zirconium telluride ZrTe3 (P2_1/m); r²SCAN + spin-orbit coupling (remark: The undoped crystal's own electrons and holes change the coefficient by 10 μV/K or more up to 10²¹ per cm³ at 300 K, up to 10²¹ at 600 K and up to 10²¹ at 900 K, and the second set's often at heavier doping and lower temperature too. Those values, of which some even have their sign reversed, hang on the overlap, and on giving electrons and holes the same relaxation time. r2SCAN can close a real gap. HSE06 gives these bands no gap); Seebeck coefficient S (undoped, DOS scattering, 300 K): -35 μV/K; Seebeck coefficient S (undoped, DOS scattering, 600 K): -54 μV/K; Seebeck coefficient S (undoped, DOS scattering, 900 K): -67 μV/K
BiSbSe3 (C2/m); SG4; cell volume per atom: 26.3 Å3/atom
Ba2P2TeO9 (P-1), C_O, Wyckoff site 2i, x = 0.47, y = 0.7, z = 0.81; HSE06 hybrid DFT; donor level (0/1+) above Ev: 2.76 eV; donor level (0/1+) below Ec: 2.40 eV; acceptor level (1−/0) above Ev: 2.90 eV; acceptor level (1−/0) below Ec: 2.26 eV; double acceptor level (2−/1−) above Ev: 3.23 eV; double acceptor level (2−/1−) below Ec: 1.93 eV
gold gallium telluride Au3GaTe4 (I-42m); r²SCAN+D4; enthalpy of formation: -0.11 eV per atom
Al (111)/Mo-terminated Mo3Si (110); r²SCAN+rVV10 (remark: this method failed its lab check); work of separation W_sep: 4.54 J m-2; work of adhesion (capped at twice the metal surface energy): 2.06 J m-2; Young contact angle θY: 0 degrees
Ti-Fe compound TiFe7 (Im-3m); r2SCAN meta-GGA; volumetric mass density: 7.58 g/cc
Cu2ZnSiS4 (Pmn2_1); r2SCAN meta-GGA; temperature derivative of the valence band maximum energy at 300 K without thermal expansion: 0.03 meV/K; fixed-lattice zero-point renormalisation of the valence band edge: 31 meV; valence band edge shift at 300 K (fixed lattice): 33 meV
La4Ti5Te3O24 (P1); r2SCAN meta-GGA; energy separation between the two highest valence bands: 1.25 eV
LaYAgZn (P4mm); SCAN+rVV10 (remark: doubtful: the cell isn't fully relaxed); enthalpy of formation: -0.38 eV per atom
nickel iridium silicide NiIrSi2 (Pmc2_1); r2SCAN meta-GGA; ε2 at 0.5 eV excluding the intraband (Drude) term: 22; ε2 at 0.75 eV excluding the intraband (Drude) term: 7.7; ε2 at 1 eV excluding the intraband (Drude) term: 12; ε2 at 1.25 eV excluding the intraband (Drude) term: 15; ε2 at 1.5 eV excluding the intraband (Drude) term: 17; ε2 at 2 eV excluding the intraband (Drude) term: 18
CaTiIrGa (F-43m); PET-OMAD-S (machine-learned potential); longitudinal sound velocity vl (polycrystalline): 4.327 km s⁻¹; polycrystalline transverse sound velocity: 1.947 km s⁻¹; θD^el: 257.6 K
W3Mo5 (Pmm2); r2SCAN meta-GGA; ε2 at 3 eV excluding the intraband (Drude) term: 24; ε2 at 5 eV excluding the intraband (Drude) term: 25
Ho-Pt-Bi compound HoPtBi (F-43m); HSE06 hybrid DFT; 300 K conductivity-to-relaxation-time ratio (undoped): 1.1 ×10¹⁸ per Ω m s; 600 K conductivity-to-relaxation-time ratio (undoped): 3.0 ×10¹⁸ per Ω m s; 900 K conductivity-to-relaxation-time ratio (undoped): 5.7 ×10¹⁸ per Ω m s
Au-Zn-Al compound Au5Zn4Al (P4/mmm), (110) facet, t_film = 8.9 Å; HSE06 hybrid DFT; vacuum work function: 4.73 eV
beryllium zinc sulfide BeZn4S5 (R3m); r2SCAN meta-GGA; hole conductivity effective mass (directional harmonic mean): 0.459 m_e
samarium copper antimonide SmCuSb2 (P4/nmm); r2SCAN meta-GGA; D(EF): 0.29 per eV per atom
sodium silver fluoride Na4AgF5 (Immm); r2SCAN meta-GGA; hole effective mass along [010]: 0.76 m_e; a-axis hole effective mass: 7.8 m_e
nickel iodide NiI3 (C2/m); r²SCAN+U+rVV10; Fermi-level density of states g(EF) in the presence of SOC: 0.35 per eV per atom
KHCl2 (R-3m); GGA-PBEsol; cell volume per atom: 30.3 Å3/atom
lead manganese oxide PbMnO3 (P2/c); HSE06 hybrid DFT; theoretical bandgap Eg for a single spin orientation: 1.85 eV
lead strontium tantalum oxide Pb3SrTa2O9 (P-3m1); TPSS (remark: doubtful: it includes the strain energy of another functional's geometry); enthalpy of formation: -2.21 eV per atom
Ca-Mg-Zn compound CaMgZn (Cmcm); r2SCAN meta-GGA; Drude plasma energy ħΩ_p: 5.37 eV; rms band velocity at the Fermi level: 6.50 ×10⁵ m/s; resistivity–mean free path product (ρλ): 12.2 ×10⁻¹⁶ Ω m²; min. plasma freq.: 4.88 eV; maximum plasma energy ħω_p: 6.12 eV; resistivity × MFP along the best axis: 10.5 ×10⁻¹⁶ Ω m²
cesium potassium cadmium arsenide Cs2K2CdAs2 (R-3m); r²SCAN + spin-orbit coupling; spin-orbit-induced spin splitting in the valence band: 0.00 meV; linear-in-k valence-band spin-splitting parameter: 0.00 eV Å; energy separation of the spin-split conduction bands: 0.00 meV; coefficient α of the linear-in-k spin splitting in the conduction band: 0.00 eV Å
zirconium telluride Zr3Te4 (P6_3/m); r²SCAN+rVV10; absorption cross section per unit volume of a small sphere in water from 400 to 700 nm: 17 μm²/μm³; absorption cross section per unit volume of a small sphere in water from 700 to 1350 nm: 11 μm²/μm³
Ni-Al compound NiAl3 (Pmmm); GGA-PBEsol; cell volume per atom: 13.9 Å3/atom
lead tin telluride PbSn5Te6 (C2/m), (010) facet, t_film = 13.4 Å; r2SCAN meta-GGA; surface energy γ: 0.23 J m-2
RbAgSb2S4 (C2); SG4; softest optical mode frequency at q = 0 (negative if unstable): -43.43 1/cm
single-layer SnO supported on TiS2; r²SCAN+rVV10 with HSE06 band edges (remark: this method failed a lab check: a barrier's change between two contacts, against spectra); Schottky barrier Φn: 3.221 eV; Schottky barrier Φp: 0.768 eV
Sc-Ta-Ru compound ScTa4Ru5 (P4/mmm); r2SCAN meta-GGA; volumetric mass density: 13.3 g/cc
magnesium niobium oxide Mg4Nb2O9 (P-3c1); a fit to the RPA's screening (on r²SCAN's bands); screening parameter μ: 1.42 Å⁻¹
CdCON2H4Cl2 (P-1); HSE06 hybrid DFT; theoretical smallest direct gap: 5.37 eV; theoretical band gap including spin-orbit coupling: 5.26 eV
ordered GaP0.2As0.4Sb0.4 (Cm), (010) facet, t_film = 4.1 Å; HSE06 hybrid DFT; E_vac − E_VBM: 5.55 eV